Crystal & Symmetry & Functional & Result \\
\hline
SnSbTe$_2$ & No. 123 & r2SCAN+rVV10 & normalized first moment of the occupied Sb 5p projected density of states about E$_F$ -3.32 eV; Te 5s orbital occupancy per atom 1.8; normalized first moment of the occupied Te 5s projected density of states about E$_F$ -11.93 eV; Te 5p orbital occupancy per atom 4.2; normalized first moment of the occupied Te 5p projected density of states about E$_F$ -3.58 eV \\
LaTe & No. 194 & r2SCAN+rVV10 & normalized first moment of the occupied Te 5p projected density of states about E$_F$ -3.85 eV \\
In$_2$AgTe$_4$ & No. 82 & r2SCAN+rVV10 & normalized first moment of the occupied Te 5s projected density of states about E$_F$ -10.73 eV; Te 5p orbital occupancy per atom 4.3; normalized first moment of the occupied Te 5p projected density of states about E$_F$ -2.13 eV \\
Bi$_3$Ni$_4$La$_4$Sb$_5$ & No. 115 & r2SCAN+rVV10 & normalized first moment of the occupied Sb 5p projected density of states about E$_F$ -3.08 eV \\
Sn$_2$SbTe & No. 141 & r2SCAN+rVV10 & normalized first moment of the occupied Sb 5p projected density of states about E$_F$ -2.90 eV; Te 5s orbital occupancy per atom 1.8; normalized first moment of the occupied Te 5s projected density of states about E$_F$ -11.55 eV; Te 5p orbital occupancy per atom 4.2; normalized first moment of the occupied Te 5p projected density of states about E$_F$ -3.11 eV \\
SrCa2LaTe4 & P2/m & r2SCAN+rVV10 & normalized first moment of the occupied Te 5p projected density of states about E$_F$ -3.78 eV \\
AuY$_8$As$_3$Te$_4$ & No. 166 & r2SCAN+rVV10 & normalized first moment of the occupied As 4p projected density of states about E$_F$ -3.14 eV; Te 5s orbital occupancy per atom 1.6; normalized first moment of the occupied Te 5s projected density of states about E$_F$ -12.38 eV; Te 5p orbital occupancy per atom 4.6; normalized first moment of the occupied Te 5p projected density of states about E$_F$ -3.99 eV \\
Bi$_3$La$_4$Se & No. 13 & r2SCAN+rVV10 & normalized first moment of the occupied Bi 6p projected density of states about E$_F$ -2.26 eV; Se 4p orbital occupancy per atom 4.6; normalized first moment of the occupied Se 4p projected density of states about E$_F$ -4.16 eV \\
La4GeAs2Te & P2/m & r2SCAN+rVV10 & normalized first moment of the occupied Ge 4p projected density of states about E$_F$ -0.81 eV; As 4s orbital occupancy per atom 1.5; normalized first moment of the occupied As 4s projected density of states about E$_F$ -9.96 eV; As 4p orbital occupancy per atom 3.8; normalized first moment of the occupied As 4p projected density of states about E$_F$ -1.99 eV; Te 5s orbital occupancy per atom 1.6 \\
La$_3$P$_2$Se & No. 71 & r2SCAN+rVV10 & normalized first moment of the occupied Se 4p projected density of states about E$_F$ -4.05 eV \\
KCuPuCl6 & P-1 & r2SCAN+U+rVV10 & normalized first moment of the occupied Pu 5f projected density of states about E$_F$ -1.82 eV; Cl 3p orbital occupancy per atom 5.4; normalized first moment of the occupied Cl 3p projected density of states about E$_F$ -3.22 eV \\
Ti$_2$SbS$_6$ & No. 12 & r2SCAN+rVV10 & normalized first moment of the occupied S 3p projected density of states about E$_F$ -3.12 eV \\